Q: What does r²SCAN give for Al2Ga6P5Sb3 (space group R3m)?
A: The unit cell volume (hexagonal axes) is 1126 Å³ and the number of atoms in the cell is 48.

Q: What does HSEsol give for ZnSiSb2 (space group I-42d)?
A: The unit cell volume is 428.6 Å³, the number of atoms in the cell is 16 and the volume per atom is 26.79 Å³.

Task: estimate the GGA-PBE result for AuNaTe (space group P63/mmc).
Answer: unit cell volume 166.5 Å³ and number of formula units Z 2

Q: What does AM05 give for Au (space group Im-3m)?
A: The unit cell volume (2 atoms) is 33.91 Å³.

Task: estimate the r²SCAN result for Al2RuCo (space group P4/mmm).
Answer: unit cell volume 49.64 Å³ and number of atoms in the cell 4

Q: What does GGA-PBEsol give for Be2ZnS2Se (space group C222)?
A: The unit cell volume (Z = 2) is 183.8 Å³.

Q: What does PW91 give for Ga3AlP3Sb (space group Pmm2)?
A: The unit cell volume is 182.8 Å³ and the number of formula units Z is 1.

Task: estimate the r²SCAN result for Rh2Zr3Si4 (space group C2/m).
Answer: unit cell volume (18 atoms) 294.5 Å³ and volume per atom 16.36 Å³

Q: What does r²SCAN give for SnRh3 (space group Pm-3m)?
A: The unit cell volume is 60.40 Å³, the number of formula units Z is 1 and the volume per atom is 15.10 Å³.

Task: estimate the DFT-LDA result for Nb2Ga (space group I4/mmm).
Answer: unit cell volume 97.92 Å³ and number of atoms in the cell 6

Task: estimate the r²SCAN result for V2Hf2C3 (space group C2/m).
Answer: unit cell volume 169.0 Å³, number of atoms in the cell 14 and volume per atom 12.07 Å³

Q: What does GGA-PBE give for Li2CN2 (space group I4/mmm)?
A: The unit cell volume is 121.4 Å³ and the number of atoms in the cell is 10.

Task: estimate the rMS-RPBEl result for Cr3TiTa2P3 (space group Amm2).
Answer: unit cell volume 233.9 Å³ and number of formula units Z 2

Task: estimate the HSE result for PbAg2Se2 (space group P-3m1).
Answer: unit cell volume 124.0 Å³ and number of formula units Z 1

Q: What does MACE-MPA-0 (machine-learned potential) give for MnP-type NiSi?
A: The unit cell volume is 96.62 Å³ and the number of formula units Z is 4.

Task: estimate the DFT-LDA result for L12 FeNi3 (space group Pm-3m).
Answer: unit cell volume (Z = 1) 41.03 Å³

Task: estimate the r2SCAN+rVV10 result for VWTa2S8 (space group P3m1).
Answer: unit cell volume (12 atoms) 225.9 Å³

Q: What does GGA-PBEsol give for V2Ni (space group Fm-3m)?
A: The unit cell volume is 167.5 Å³ and the number of atoms in the cell is 12.

Q: What does r²SCAN give for SnZnAu2Sr (space group C2)?
A: The unit cell volume (Z = 6) is 699.1 Å³ and the volume per atom is 23.30 Å³.

Task: estimate the vdW-DF-C09 result for MoCaBa2O6 (space group I4/m).
Answer: unit cell volume 291.9 Å³, number of atoms in the cell 20 and volume per atom 14.60 Å³

Q: What does BLYP give for Cu2NiO2 (space group P-3m1)?
A: The unit cell volume (Z = 1) is 53.30 Å³.

Q: What does r2SCAN+rVV10 give for AlAuTe2 (space group I-42d)?
A: The unit cell volume is 473.1 Å³ and the number of atoms in the cell is 16.

Q: What does r²SCAN give for Ti4RhN3 (space group P63/mmc)?
A: The unit cell volume is 174.1 Å³ and the number of atoms in the cell is 16.

Q: What does r²SCAN give for Zn2Ca2Sr (space group Cmmm)?
A: The unit cell volume is 318.3 Å³ and the number of formula units Z is 2.